DFT results

Crystal  Space group  Functional  Result
K3Cu3As2  R-3m  r²SCAN+rVV10  conventional cell volume (hexagonal axes, Z = 3) 571.9 Å³; volume per atom 23.83 Å³
GdAu2In7  #139  r²SCAN  conventional cell volume (Z = 2) 482.4 Å³; volume per atom 24.12 Å³
Cu2NiTeO6  Ibca  r²SCAN+U  conventional cell volume 871.2 Å³; number of atoms in the cell 80
Au2AsS2  #2  r²SCAN+rVV10  conventional cell volume 239.9 Å³; number of atoms in the cell 10; volume per atom 23.99 Å³
NdPdAg4As2  #11  r²SCAN  conventional cell volume (Z = 2) 307.0 Å³
C4H8N2NiO6  #14  r²SCAN+U+rVV10  conventional cell volume (42 atoms) 423.8 Å³
Ag3Cu4  #69  GGA-PBEsol  conventional cell volume 382.2 Å³; number of formula units Z 4
InBAl2As4  Pm  PET-MAD-S 1.6 (machine-learned potential)  conventional cell volume 172.3 Å³; number of formula units Z 1